| Compound | Space group | Case | Functional | Change in cell volume [%] |
|---|---|---|---|---|
| GeSi5 | P3m1 | P = 1 GPa | r²SCAN | -1.041 |
| CePtPO | P4/nmm | at 4 GPa | r²SCAN | -3.369 |
| Ca2LaNbO6 (calcium lanthanum niobium oxide) | R3 | P = 16 GPa | r²SCAN | -10.71 |
| scheelite-type BaWO4 | I41/a | at 1.5 GPa | r²SCAN | -2.240 |